First-principles data

[PBEsol+DMFT] Cs2CrBr6 in Fm-3m, uniaxial strain ∥ [110]: +2%: largest persistent d-electron local moment in the paramagnet = 3.129 Bohr magnetons, max. d-shell μ_inst = 3.368 Bohr magnetons